DFT results

According to DFT-r2SCAN, YRb2CsF6 [C2/m] has a per-atom electron population of the occupied F(2p) states of 5.7 and a DOS-weighted average of E − E_VBM over occupied F 2p states of -0.67 eV.
At the r2SCAN+rVV10 level, InBiAg2S4 [Pmn21] shows a per-atom electron population of the occupied Ag(4d) states of 9.8, a DOS-weighted average of E − E_VBM over occupied Ag 4d states of -2.92 eV, a per-atom electron population of the occupied Bi(6s) states of 1.9, a DOS-weighted average of E − E_VBM over occupied Bi 6s states of -10.45 eV, a per-atom electron population of the occupied Bi(6p) states of 2.2 and a per-atom electron population of the occupied In(5s) states of 0.9.
At the r2SCAN+rVV10 level, CePbRb2Se4 [P2/m] shows a per-atom electron population of the occupied Rb(4p) states of 6.0, a DOS-weighted average of E − E_VBM over occupied Rb 4p states of -10.78 eV, a per-atom electron population of the occupied Pb(6s) states of 1.9, a DOS-weighted average of E − E_VBM over occupied Pb 6s states of -6.67 eV, a per-atom electron population of the occupied Pb(6p) states of 1.6 and a per-atom electron population of the occupied Ce(5d) states of 2.1.
According to r2SCAN+rVV10, Y4GeSb2Te [P2/m] has a per-atom electron population of the occupied Sb(5s) states of 1.5, an EF-referenced center of mass of the occupied Sb 5s partial DOS of -9.18 eV, a per-atom electron population of the occupied Sb(5p) states of 3.9, an EF-referenced center of mass of the occupied Sb 5p partial DOS of -2.26 eV, a per-atom electron population of the occupied Te(5s) states of 1.6 and an EF-referenced center of mass of the occupied Te 5s partial DOS of -12.22 eV.
According to DFT-r2SCAN, Sc3Cu4Sn2 [P-62m] has a per-atom electron population of the occupied Sn(5p) states of 3.4 and an EF-referenced center of mass of the occupied Sn 5p partial DOS of -2.56 eV.
According to DFT-r2SCAN, TaHfAs [Pnma] has a per-atom electron population of the occupied As(4p) states of 3.6 and an EF-referenced center of mass of the occupied As 4p partial DOS of -5.20 eV.
According to DFT-r2SCAN, AlPt2Y2 [C2/c] has a per-atom electron population of the occupied Y(4d) states of 2.0, an EF-referenced center of mass of the occupied Y 4d partial DOS of -2.66 eV, a per-atom electron population of the occupied Pt(5d) states of 9.0, an EF-referenced center of mass of the occupied Pt 5d partial DOS of -3.92 eV, a per-atom electron population of the occupied Al(3p) states of 2.4 and an EF-referenced center of mass of the occupied Al 3p partial DOS of -2.95 eV.
At the DFT-r2SCAN level, Ga12RuY4 [Im-3m] shows a per-atom electron population of the occupied Ga(4p) states of 2.0 and an EF-referenced center of mass of the occupied Ga 4p partial DOS of -3.20 eV.
According to DFT-r2SCAN, Tl2Zn(SO4)2·6H2O [P21/c] has a per-atom electron population of the occupied Tl(6s) states of 2.0, a DOS-weighted average of E − E_VBM over occupied Tl 6s states of -2.20 eV, a per-atom electron population of the occupied Tl(6p) states of 0.4, a DOS-weighted average of E − E_VBM over occupied Tl 6p states of -2.91 eV, a per-atom electron population of the occupied Zn(3d) states of 10 and a DOS-weighted average of E − E_VBM over occupied Zn 3d states of -3.55 eV.
According to DFT-r2SCAN, Rh4La5Si10 [P4/mbm] has a per-atom electron population of the occupied La(5d) states of 2.3, an EF-referenced center of mass of the occupied La 5d partial DOS of -2.67 eV, a per-atom electron population of the occupied La(4f) states of 0.2, an EF-referenced center of mass of the occupied La 4f partial DOS of -1.78 eV, a per-atom electron population of the occupied Rh(4d) states of 8.3 and an EF-referenced center of mass of the occupied Rh 4d partial DOS of -2.82 eV.
At the DFT-r2SCAN level, Rb2Th(BO3)2 [R-3m] shows a per-atom electron population of the occupied Rb(4p) states of 6.0, a DOS-weighted average of E − E_VBM over occupied Rb 4p states of -9.44 eV, a per-atom electron population of the occupied Th(6d) states of 1.5, a DOS-weighted average of E − E_VBM over occupied Th 6d states of -3.47 eV, a per-atom electron population of the occupied Th(5f) states of 0.7 and a DOS-weighted average of E − E_VBM over occupied Th 5f states of -2.26 eV.
According to DFT-r2SCAN, Ac5Os2O12 [C2/m] has a per-atom electron population of the occupied Ac(6d) states of 1.0, a DOS-weighted average of E − E_VBM over occupied Ac 6d states of -3.70 eV, a per-atom electron population of the occupied Ac(5f) states of 0.4, a DOS-weighted average of E − E_VBM over occupied Ac 5f states of -3.13 eV, a per-atom electron population of the occupied Os(5d) states of 5.5 and a DOS-weighted average of E − E_VBM over occupied Os 5d states of -4.61 eV.
According to DFT-r2SCAN, Rb6Te2O9 [C2/c] has a per-atom electron population of the occupied Rb(4p) states of 6.0, a DOS-weighted average of E − E_VBM over occupied Rb 4p states of -10.01 eV, a per-atom electron population of the occupied Te(5s) states of 0.7, a DOS-weighted average of E − E_VBM over occupied Te 5s states of -9.10 eV, a per-atom electron population of the occupied Te(5p) states of 1.4 and a DOS-weighted average of E − E_VBM over occupied Te 5p states of -5.07 eV.
According to DFT-r2SCAN, RuPdAg2F8 [P-1] has a per-atom electron population of the occupied Ag(4d) states of 9.9, a DOS-weighted average of E − E_VBM over occupied Ag 4d states of -1.18 eV, a per-atom electron population of the occupied Pd(4d) states of 8.5, a DOS-weighted average of E − E_VBM over occupied Pd 4d states of -1.35 eV, a per-atom electron population of the occupied Ru(4d) states of 5.6 and a DOS-weighted average of E − E_VBM over occupied Ru 4d states of -3.82 eV.
At the DFT-r2SCAN level, In3Ni2Mg8 [Cmmm] shows a per-atom electron population of the occupied Ni(3d) states of 9.2, an EF-referenced center of mass of the occupied Ni 3d partial DOS of -1.46 eV, a per-atom electron population of the occupied In(5s) states of 1.6, an EF-referenced center of mass of the occupied In 5s partial DOS of -5.43 eV, a per-atom electron population of the occupied In(5p) states of 3.1 and an EF-referenced center of mass of the occupied In 5p partial DOS of -2.56 eV.
At the DFT-r2SCAN level, Ga3RuSc4 [P4/mmm] shows a per-atom electron population of the occupied Sc(3d) states of 1.9, an EF-referenced center of mass of the occupied Sc 3d partial DOS of -1.94 eV, a per-atom electron population of the occupied Ru(4d) states of 7.4, an EF-referenced center of mass of the occupied Ru 4d partial DOS of -2.19 eV, a per-atom electron population of the occupied Ga(4s) states of 1.2 and an EF-referenced center of mass of the occupied Ga 4s partial DOS of -6.65 eV.